Computed values

VW3Se8 (vanadium tungsten selenide) (Pmm2), under biaxial strain of -1% in the (010) plane / PBEsol+DMFT / γ 8.30 mJ/(mol K²)
2H-VS2 (P63/mmc) / PBEsol+DMFT / γ 11.865 mJ/(mol K²)
La2RhPdB2N2 (P-4m2) / PBEsol+DMFT / γ 5.536 mJ/(mol K²)
SmCoSi (samarium cobalt silicide) (P4/nmm) / PBEsol+DMFT / γ 7.632 mJ/(mol K²)
intermetallic MgRh4ZnGa2 (P4/mmm), ordering with P4/mmm symmetry, 100% of pairs unlike / PBEsol+DMFT / γ 5.680 mJ/(mol K²)
V6C3N2 (C2/m), at the lattice parameters of Ti6C3N2 / PBEsol+DMFT / γ 27.17 mJ/(mol K²)
intermetallic PtPd2Au (P4/mmm) / PBEsol+DMFT / γ 15.476 mJ/(mol K²)
MgLaNi2P2 (magnesium lanthanum nickel phosphide) (P-3m1), under biaxial strain of -1.5% in the (11-20) plane / PBEsol+DMFT / γ 7.830 mJ/(mol K²)
intermetallic MnFe5 (Amm2) / PBEsol+DMFT / γ 23.940 mJ/(mol K²)
intermetallic Sc2NbZn (P4/mmm), (110) face, thickness t = 8.7 Å / PBEsol+DMFT / γ 10.580 mJ/(mol K²)
Sn2TiTe6 (P-3m1) / PBEsol+DMFT / γ 8.541 mJ/(mol K²)
Ti3ZnAl3Si2 (titanium zinc aluminum silicide) (P-62m) / PBEsol+DMFT / γ 21.645 mJ/(mol K²)
intermetallic NbCo3Ni2 (P4/mmm) / PBEsol+DMFT / γ 85.68 mJ/(mol K²)
TiMoSSe3 (P3m1), +0.8% biaxial strain in the (0001) plane / PBEsol+DMFT / γ 3.330 mJ/(mol K²)
HfV2C2 (hafnium vanadium carbide) (R-3m) / PBEsol+DMFT / γ 6.115 mJ/(mol K²)
intermetallic RhPd3 (Pmmn) / PBEsol+DMFT / γ 32.072 mJ/(mol K²)